Calculated properties

Compound	Symmetry	Case	Method	Result	measured
Au6ZnSn2	Cmmm, orthorhombic	-	DFT-r2SCAN	average Bader charge of Au -0.37 e; average Bader charge of Zn 0.66 e; average Bader charge of Sn 0.79 e	-
BaU2O7	I41/amd	-	DFT-HSE06	electronic contribution to the dielectric constant 3.90; index of refraction 1.97; Δn 0.265; reflectance R (hν < E_g) 0.107; α_e 18.0 Å³ per formula unit	-
CsTlSe	P4/nmm, tetragonal	-	DFT (LDA)	lowest photon energy hν with α ≥ 10 μm⁻¹ 2.208 eV; reflectivity R(λ = 589 nm) 30.32 %; index of refraction at 589 nm 3.399; imaginary part of the refractive index at 589 nm 0.399; index of refraction at 193 nm 1.253; imaginary part of the refractive index at 193 nm 1.056	-
Nb2V3Fe	P63/mmc, hexagonal	(10-10) surface plane, t_film = 8.6 Å	r2SCAN+rVV10	calculated band gap E_g 0.0 eV	-
Co	R-3m, rhombohedral	-	DFT-r2SCAN	near-Fermi-level density of states (DOS, window half-width ≈ 0.4 eV) 0.920 states/eV per atom; spin polarisation near the Fermi level -72.86 %; maximum local spin moment 2.007 μB	Co (phase not stated): ordered moment 1.71 μB (for Co, net of 3d and 4s parts, neutron diffraction)
B2 ScZn	Pm-3m	-	DFT-r2SCAN	phonon cut-off frequency ν_max 252 cm-1; phonon band center 154 cm-1; Debye temperature Θ_D based on the mean phonon frequency ⟨ω⟩ 295 K; widest gap in the phonon density of states 0 cm-1; zero-point vibrational energy (ZPVE) 28.6 meV per atom; mass-specific isochoric heat capacity at 298 K 0.429 J g⁻¹ K⁻¹	-
hexagonal Hf3Al3C5(0001)/body-centered cubic W(111) junction	-	-	r2SCAN+rVV10	work of separation (WoS) 3.51 J/m2; shortest nearest-neighbor distance across the interface 2.20 Å; CPD -1.40 eV	-
LiTa3O8	C2/c, monoclinic	self-localized electron	DFT-r2SCAN	self-trapping energy 0.16 eV; E_c − E_t 0.79 eV; lattice distortion energy 0.63 eV	-
Mg3SnS4	P4/mmm, tetragonal	-	DFT-PBEsol	wavenumber of the lowest-lying optical phonon at the Brillouin zone centre (negative if imaginary) 67.71 cm-1	-
BaI2	P-62m	holes	r2SCAN + SOC	absolute Seebeck coefficient S(T = 300 K) at doping level N = 1e+18 cm⁻³ 606 uV/K; absolute Seebeck coefficient S(T = 300 K) at doping level N = 1e+19 cm⁻³ 409 uV/K; absolute Seebeck coefficient S(T = 300 K) at doping level N = 1e+20 cm⁻³ 222 uV/K; absolute Seebeck coefficient S(T = 300 K) at doping level N = 1e+21 cm⁻³ 63 uV/K	-
LaMn3Ge2	P63/mmc	-	DFT-r2SCAN	lanthanum site moment -0.08 μB; germanium site moment -0.08 μB	-
Hg4I	C2/m	-	r2SCAN+rVV10	cell volume per atom 29 Å³/atom	-
Sr2Zn(OH)6	P21/c, monoclinic	mobile electrons	HSE06 + SOC	absolute Seebeck coefficient S(T = 300 K) at doping level N = 1e+18 cm⁻³ -377 uV/K; absolute Seebeck coefficient S(T = 300 K) at doping level N = 1e+19 cm⁻³ -189 uV/K; absolute Seebeck coefficient S(T = 300 K) at doping level N = 1e+20 cm⁻³ -57 uV/K	-
LiMnO4·3H2O	P63mc, hexagonal	-	r2SCAN+rVV10 and r2SCAN	highest longitudinal piezoelectric constant e 0.04 C/m²; maximum longitudinal piezoelectric coefficient d_33* 1.5 pC/N; highest piezoelectric d constant for shear deformation 4.6 pC/N; maximum longitudinal g coefficient 28.3 mV m/N; maximum piezoelectric coupling k² for the thickness mode 0.1 %; maximum thickness-shear-mode (TSM) coupling coefficient k² 0.5 %	-
TiMnRhSi	F-43m, cubic	-	DFT-r2SCAN	bulk/shear modulus ratio 1.80; v_l 7.35 km/s; transverse speed of sound 4.15 km/s; v_m 4.62 km/s; θ_D 592 K; κ_min 1.6 W m-1 K-1	-
Lu2MnSe4 spinel	-	at a temperature of 300 K	r2SCAN+rVV10	phonon frequency below which 50% of the heat is carried 29 cm-1; phonon frequency below which 90% of the heat is carried 70 cm-1	-